According to HSE06 hybrid DFT, the yttrium magnesium rhodium oxide Y4MgRh3O12 (P-1, #2) has a sizes of the largest moments within atomic spheres (Rh) of 0.50 μB.
At the r2SCAN+rVV10 with HSE06 band edges level, a Li2CeP2(0001)/cubic ZrO2(111) stack shows a valence offset (film less substrate) of 2.68 eV and a conduction offset (film less substrate) of -0.88 eV.